DFT results

r2SCAN+rVV10 predicts that Tl2SiSeS2 in P-1 has an elastic modulus c44 of 13.5 GPa, an elastic modulus c55 of 8.9 GPa, an elastic modulus c66 of 4.1 GPa, an elastic modulus c14 of -1.4 GPa, an elastic modulus c15 of 1.9 GPa and an elastic modulus c16 of 0.5 GPa.

r²SCAN gives Dy2MoO6 in C2/c an elastic modulus c44 of 55.3 GPa, an elastic modulus c55 of 69.9 GPa, an elastic modulus c66 of 39.4 GPa, an elastic modulus c15 of 22.1 GPa, an elastic modulus c25 of 4.1 GPa and an elastic modulus c35 of 7.0 GPa.

r²SCAN gives Na4MgGe2Se6 in C2 an elastic modulus c44 of 16.8 GPa, an elastic modulus c55 of 21.1 GPa, an elastic modulus c66 of 19.3 GPa, an elastic modulus c15 of -0.6 GPa, an elastic modulus c25 of 2.8 GPa and an elastic modulus c35 of -0.1 GPa.

r²SCAN gives Ba2Ca in R-3m an elastic modulus c11 of 14.2 GPa, an elastic modulus c12 of 11.6 GPa, an elastic modulus c13 of 2.7 GPa, an elastic modulus c33 of 25.0 GPa, an elastic modulus c44 of 5.1 GPa and an elastic modulus c14 of -0.6 GPa.

r²SCAN predicts that CaRh2Al3 in Cmcm has an elastic modulus c44 of 64.1 GPa, an elastic modulus c55 of 30.1 GPa and an elastic modulus c66 of 30.7 GPa.

r²SCAN predicts that DyNiAl2 in Cmcm has an elastic modulus c11 of 187 GPa, an elastic modulus c12 of 62.5 GPa, an elastic modulus c13 of 86.5 GPa, an elastic modulus c22 of 144 GPa, an elastic modulus c23 of 51.8 GPa and an elastic modulus c33 of 173 GPa.

r²SCAN predicts that ZrNbMo in Imma has an elastic modulus c11 of 254 GPa, an elastic modulus c12 of 129 GPa, an elastic modulus c13 of 140 GPa, an elastic modulus c22 of 221 GPa, an elastic modulus c23 of 138 GPa and an elastic modulus c33 of 235 GPa.

r²SCAN predicts that Rb3Ca2BiO6 in C2/m has an elastic modulus c11 of 147 GPa, an elastic modulus c12 of 45.8 GPa, an elastic modulus c13 of 33.7 GPa, an elastic modulus c22 of 147 GPa, an elastic modulus c23 of 33.9 GPa and an elastic modulus c33 of 144 GPa.

r²SCAN predicts that PrIr2Ge2 in P4/nmm has an elastic modulus c11 of 236 GPa, an elastic modulus c12 of 133 GPa, an elastic modulus c13 of 128 GPa, an elastic modulus c33 of 254 GPa, an elastic modulus c44 of 67.3 GPa and an elastic modulus c66 of 51.0 GPa.

r²SCAN predicts that TiTa6C3S6 in C2/m has an elastic modulus c11 of 286 GPa, an elastic modulus c12 of 72.8 GPa, an elastic modulus c13 of 61.5 GPa, an elastic modulus c22 of 286 GPa, an elastic modulus c23 of 59.8 GPa and an elastic modulus c33 of 175 GPa.

r2SCAN+rVV10 gives SrAs2S4 in P1 an elastic modulus c45 of 0.5 GPa, an elastic modulus c46 of -0.8 GPa and an elastic modulus c56 of -0.1 GPa.

r²SCAN predicts that Y6Au2Se3S in C2/m has an elastic modulus c46 of -9.9 GPa.

r²SCAN gives NbRu4Al3 in Pmmm an elastic modulus c44 of 119 GPa, an elastic modulus c55 of 122 GPa and an elastic modulus c66 of 112 GPa.

r2SCAN+rVV10 gives SrCu2Te2 in P-3m1 (remark: elastically unstable) an elastic modulus c11 of 96.8 GPa, an elastic modulus c12 of 40.4 GPa, an elastic modulus c13 of 34.1 GPa, an elastic modulus c33 of 93.0 GPa, an elastic modulus c44 of -25.5 GPa and an elastic modulus c14 of -6.0 GPa.

r²SCAN gives Y2Zn3Al in Cm an elastic modulus c44 of 59.3 GPa, an elastic modulus c55 of 36.9 GPa, an elastic modulus c66 of 62.2 GPa, an elastic modulus c15 of -3.6 GPa, an elastic modulus c25 of 3.7 GPa and an elastic modulus c35 of -3.7 GPa.

r²SCAN gives LaAu2GeSi in I4mm an elastic modulus c11 of 170 GPa, an elastic modulus c12 of 53.4 GPa, an elastic modulus c13 of 87.2 GPa, an elastic modulus c33 of 167 GPa, an elastic modulus c44 of 59.5 GPa and an elastic modulus c66 of 31.5 GPa.

r²SCAN gives ScZrIr in Pnma an elastic modulus c11 of 144 GPa, an elastic modulus c12 of 92.2 GPa, an elastic modulus c13 of 92.5 GPa, an elastic modulus c22 of 180 GPa, an elastic modulus c23 of 108 GPa and an elastic modulus c33 of 189 GPa.

r²SCAN predicts that Fe2HfAl in Fm-3m has an elastic modulus c11 of 181 GPa, an elastic modulus c12 of 92.2 GPa and an elastic modulus c44 of 63.4 GPa.

r²SCAN gives FeRh5Ga6 in Immm an elastic modulus c11 of 308 GPa, an elastic modulus c12 of 150 GPa, an elastic modulus c13 of 120 GPa, an elastic modulus c22 of 301 GPa, an elastic modulus c23 of 149 GPa and an elastic modulus c33 of 300 GPa.

r²SCAN gives 2-MnP4 in P-1 an elastic modulus c24 of 6.7 GPa, an elastic modulus c25 of -0.6 GPa, an elastic modulus c26 of -16.8 GPa, an elastic modulus c34 of -23.5 GPa, an elastic modulus c35 of 3.7 GPa and an elastic modulus c36 of 14.5 GPa.

r²SCAN predicts that NbV3Mo in C2/m has an elastic modulus c11 of 209 GPa, an elastic modulus c12 of 140 GPa, an elastic modulus c13 of 167 GPa, an elastic modulus c22 of 201 GPa, an elastic modulus c23 of 142 GPa and an elastic modulus c33 of 202 GPa.

r²SCAN gives Sr3BiGaO6 in P2_1/c an elastic modulus c11 of 179 GPa, an elastic modulus c12 of 47.4 GPa, an elastic modulus c13 of 49.1 GPa, an elastic modulus c22 of 118 GPa, an elastic modulus c23 of 48.4 GPa and an elastic modulus c33 of 175 GPa.

r²SCAN predicts that orthorhombic BeSiN2 in Pna2_1 has an elastic modulus c11 of 527 GPa, an elastic modulus c12 of 125 GPa, an elastic modulus c13 of 79.2 GPa, an elastic modulus c22 of 490 GPa, an elastic modulus c23 of 78.3 GPa and an elastic modulus c33 of 542 GPa.

r²SCAN predicts that HfTi2Ni4Sb4 in I-42m has an elastic modulus c11 of 220 GPa, an elastic modulus c12 of 79.9 GPa, an elastic modulus c13 of 78.9 GPa, an elastic modulus c33 of 204 GPa, an elastic modulus c44 of 67.5 GPa and an elastic modulus c66 of 75.0 GPa.

r²SCAN gives Sc2Co2Ga3 in C2/m an elastic modulus c11 of 160 GPa, an elastic modulus c12 of 84.9 GPa, an elastic modulus c13 of 74.9 GPa, an elastic modulus c22 of 187 GPa, an elastic modulus c23 of 89.1 GPa and an elastic modulus c33 of 178 GPa.

r²SCAN gives PrNi2Ge2 in I4/mmm an elastic modulus c11 of 218 GPa, an elastic modulus c12 of 64.0 GPa, an elastic modulus c13 of 88.2 GPa, an elastic modulus c33 of 168 GPa, an elastic modulus c44 of 53.8 GPa and an elastic modulus c66 of 44.3 GPa.

r²SCAN predicts that Cr2IrB2 in Pnnm has an elastic modulus c44 of 168 GPa, an elastic modulus c55 of 164 GPa and an elastic modulus c66 of 164 GPa.

r²SCAN gives Ba4Pd3Cu in Pmm2 an elastic modulus c11 of 52.5 GPa, an elastic modulus c12 of 23.0 GPa, an elastic modulus c13 of 20.9 GPa, an elastic modulus c22 of 48.0 GPa, an elastic modulus c23 of 21.9 GPa and an elastic modulus c33 of 34.6 GPa.

r²SCAN predicts that Ti2Ni21B6 in Fm-3m has an elastic modulus c11 of 377 GPa, an elastic modulus c12 of 185 GPa and an elastic modulus c44 of 106 GPa.

r²SCAN predicts that Ti4RhC2Se in P-6m2 has an elastic modulus c11 of 329 GPa, an elastic modulus c12 of 89.1 GPa, an elastic modulus c13 of 128 GPa, an elastic modulus c33 of 349 GPa and an elastic modulus c44 of 53.9 GPa.

r²SCAN predicts that BaNi2Ge in Pmmn has an elastic modulus c44 of 10.3 GPa, an elastic modulus c55 of 12.6 GPa and an elastic modulus c66 of 43.5 GPa.

r2SCAN+rVV10 gives Cu(IO3)(OH) in Pnma an elastic modulus c44 of 22.0 GPa, an elastic modulus c55 of 20.9 GPa and an elastic modulus c66 of 39.3 GPa.